Calculated properties

According to r2SCAN, Y3PdZn3Ge2 (P-62m) (remark: metallic, and in good metals electrons carry most of the heat) has a bulk over shear modulus of 1.82, a longitudinal sound speed of 4.82 km/s, a transverse sound speed of 2.71 km/s, a mean sound speed of 3.02 km/s, a Debye temperature of 333 K and a minimum lattice thermal conductivity of 0.78 W/(m K).